DFT results

With r2SCAN, we obtain for hexagonal Ti3Mo3Ge2Si (P-62m) a volume of the conventional unit cell of 138.6 Å³ and a number of formula units Z of 1. Calculations on hexagonal cobalt monoarsenide (P63/mmc) with LDA yield a volume of the conventional unit cell (Z = 2) of 51.49 Å³. Calculations on tetragonal MgLa3Al2 intermetallic (P4/mmm) with r2SCAN yield a volume of the conventional unit cell (Z = 1) of 173.9 Å³. Calculations on orthorhombic TiMo7 intermetallic (Cmmm) with HSE06 yield a volume of the conventional unit cell (16 atoms) of 245.7 Å³ and a volume per atom of 15.36 Å³. Calculations on rhombohedral NaYCl2Br2 (R3m) with PET-OMat-S (machine-learned potential) yield a volume of the conventional unit cell (hexagonal axes, 18 atoms) of 516.6 Å³ and a volume per atom of 28.70 Å³. With r2SCAN, we obtain for tetragonal LaCoAl6 intermetallic (P4/mmm) a volume of the conventional unit cell (Z = 1) of 148.1 Å³. With PBEsol, we obtain for tetragonal strontium calcium titanium oxide (SrCaTi2O6) (I-42m) a volume of the conventional unit cell of 229.7 Å³ and a number of formula units Z of 2. With rVV10, we obtain for trigonal Zr3SSe5 (P3m1) a volume of the conventional unit cell of 229.8 Å³, a number of atoms in the cell of 9 and a volume per atom of 25.54 Å³. With MACE-MPA-0 (machine-learned potential), we obtain for cubic RhPt intermetallic (Pm-3m) a volume of the conventional unit cell of 31.17 Å³ and a number of formula units Z of 1. With PBEsol, we obtain for hexagonal niobium molybdenum carbide (Nb5MoC6) (P-62m) a volume of the conventional unit cell (12 atoms) of 133.6 Å³. Calculations on CsBrF (I4/mmm) with PBE yield a volume of the conventional unit cell (12 atoms) of 365.6 Å³. Calculations on TiSiO4 (Pmc21) with PBEsol yield a volume of the conventional unit cell of 224.8 Å³, a number of atoms in the cell of 12 and a volume per atom of 18.74 Å³. Calculations on trigonal barium titanium tin oxide (Ba3TiSn2O9) (P-3m1) with r2SCAN yield a volume of the conventional unit cell (15 atoms) of 204.5 Å³. Calculations on cubic ScCo4Zn intermetallic (F-43m) with PET-OMat-S (machine-learned potential) yield a volume of the conventional unit cell (Z = 4) of 311.1 Å³. Calculations on Mg10GeBi (C2) with vdW-DF-C09 yield a volume of the conventional unit cell of 543.5 Å³, a number of atoms in the cell of 24 and a volume per atom of 22.64 Å³. With HSEsol, we obtain for orthorhombic Hf2RePt intermetallic (Cmmm) a volume of the conventional unit cell of 138.9 Å³ and a number of atoms in the cell of 8.